First-principles data

According to HSE06 + spin-orbit coupling, n-type conduction in orthorhombic N3 P1 Sr2 in Cmce has a thermopower S with 1e+18 carriers/cm³ at 600 K of -566 μV/K, a thermopower S with 1e+19 carriers/cm³ at 600 K of -370 μV/K, a thermopower S with 1e+20 carriers/cm³ at 600 K of -197 μV/K and a thermopower S with 1e+21 carriers/cm³ at 600 K of -72 μV/K.
According to r²SCAN + spin-orbit coupling, n-type conduction in β-zirconium(II) iodide (remark: The undoped crystal's own electrons and holes change the coefficient by 10 μV/K or more up to 10¹⁸ per cm³ at 300 K, up to 10²⁰ at 600 K and up to 10²⁰ at 900 K, and the second set's often at heavier doping and lower temperature too. Those values hang on the gap, and on giving electrons and holes the same relaxation time. r2SCAN usually makes a gap too narrow. HSE06 gives these bands a gap of 0.65 eV) has a thermopower S with 1e+18 carriers/cm³ at 600 K of -35 μV/K, a thermopower S with 1e+19 carriers/cm³ at 600 K of -136 μV/K, a thermopower S with 1e+20 carriers/cm³ at 600 K of -300 μV/K and a thermopower S with 1e+21 carriers/cm³ at 600 K of -130 μV/K.
According to r²SCAN + spin-orbit coupling, n-type conduction in orthorhombic Pt3 Rb2 S4 in Fmmm has a thermopower S with 1e+18 carriers/cm³ at 600 K of -703 μV/K, a thermopower S with 1e+19 carriers/cm³ at 600 K of -505 μV/K, a thermopower S with 1e+20 carriers/cm³ at 600 K of -310 μV/K and a thermopower S with 1e+21 carriers/cm³ at 600 K of -127 μV/K.
At the r²SCAN + spin-orbit coupling level, n-type conduction in orthorhombic Cu1 N7 P4 in Pmn2_1 shows a thermopower S with 1e+18 carriers/cm³ at 600 K of -756 μV/K, a thermopower S with 1e+19 carriers/cm³ at 600 K of -557 μV/K, a thermopower S with 1e+20 carriers/cm³ at 600 K of -360 μV/K and a thermopower S with 1e+21 carriers/cm³ at 600 K of -166 μV/K.